Calculated properties

compound & symmetry & theory & result \\
\hline
TiNbCP & #164 & r²SCAN & nearest neighbours (Ti–C) 2.20 Å; nearest neighbours (Nb–C) 2.21 Å; nearest neighbours (Ti–P) 2.52 Å \\
PbPdNpSe3 & P21/m & r²SCAN+rVV10 & nearest neighbours (Pd–Se) 2.51 Å; nearest neighbours (Np–Se) 2.77 Å; nearest neighbours (Pb–Pd) 2.94 Å \\
Rb2KMnCl6 & #14 & r²SCAN+U+rVV10 & nearest neighbours (Mn–Cl) 2.31 Å; nearest neighbours (K–Cl) 2.93 Å; nearest neighbours (Rb–Cl) 3.27 Å \\
RbLaO2 & P63/mmc & r²SCAN & nearest neighbours (La–O) 2.46 Å; nearest neighbours (Rb–O) 2.99 Å \\
HfZr2PdCu2Al3 & #38 & r²SCAN & nearest neighbours (Cu–Al) 2.50 Å; nearest neighbours (Pd–Al) 2.59 Å; nearest neighbours (Hf–Pd) 2.75 Å; nearest neighbours (Zr–Pd) 2.79 Å \\
Mn2Fe3Sb(PO4)6 & #146 & r²SCAN+U & nearest neighbours (P–O) 1.50 Å; nearest neighbours (Fe–O) 1.92 Å; nearest neighbours (Sb–O) 1.93 Å; nearest neighbours (Mn–O) 2.16 Å \\
LaYIn & #194 & r²SCAN & nearest neighbours (Y–In) 3.19 Å; nearest neighbours (La–La) 3.47 Å \\
CdIn2GeAs4 & #121 & r²SCAN+rVV10 & nearest neighbours (Ge–As) 2.44 Å; nearest neighbours (In–As) 2.63 Å; nearest neighbours (Cd–As) 2.65 Å \\
In12Sn3Sb & #123 & r²SCAN & nearest neighbours (In–In) 3.14 Å; nearest neighbours (In–Sb) 3.14 Å; nearest neighbours (In–Sn) 3.14 Å \\
Ba2BiNbO6 & #148 & r²SCAN & nearest neighbours (Nb–O) 2.00 Å; nearest neighbours (Bi–O) 2.34 Å; nearest neighbours (Ba–O) 2.73 Å \\
ScRu2Bi & #225 & r²SCAN & nearest neighbours (Ru–Bi) 2.80 Å; nearest neighbours (Sc–Ru) 2.80 Å \\
C4H10N4O2 & C2/c & r²SCAN+rVV10 & nearest neighbours (C–H) 1.09 Å; nearest neighbours (O–N) 1.24 Å; nearest neighbours (N–N) 1.31 Å \\